{"compound": "MoSi2-type Au2Al", "method": "GGA-PBEsol", "unit cell volume (6 atoms) [Å³]": 96.70}
{"compound": "Sc4Ti4SiGe3", "space_group": "I4mm", "method": "r²SCAN", "unit cell volume (24 atoms) [Å³]": 442.9, "volume per atom [Å³]": 18.46}
{"compound": "B6P5As", "space_group": "Cm, no. 8", "method": "GFN1-xTB (tight binding)", "unit cell volume (24 atoms) [Å³]": 291.7}
{"compound": "Hf4RhCd", "space_group": "P4/mmm, no. 123", "method": "HSE", "unit cell volume [Å³]": 122.2, "number of formula units Z": 1}
{"compound": "ordered Zn0.5Cd0.5In2O4", "space_group": "F-43m, no. 216", "method": "r²SCAN", "unit cell volume [Å³]": 751.0, "number of atoms in the cell": 56}
{"compound": "PbIn2O4", "space_group": "Pnma, no. 62", "method": "r2SCAN+rVV10", "unit cell volume (28 atoms) [Å³]": 376.6}
{"compound": "Bi2RuAlO6", "space_group": "Pmm2, no. 25", "method": "GGA-PBE", "unit cell volume [Å³]": 123.3, "number of formula units Z": 1}
{"compound": "Sc4Zn3Si", "space_group": "R-3m, no. 166", "method": "optPBE-vdW", "unit cell volume (hexagonal axes) [Å³]": 444.0, "number of formula units Z": 3}